Calculated properties

formula & space group & method & volume of the unit cell [Å³] & number of formula units Z \\
\hline
Ag4Au4Sn & I4/mmm & r²SCAN & 324.0 & 2 \\